{"formula": "C5H3I2N", "sg": "Fmm2", "xc": "AK13", "calculated band gap [eV]": 3.80}
{"formula": "Tl4CdV5O15Cl", "sg": "P4", "xc": "HSE", "calculated band gap [eV]": 2.90}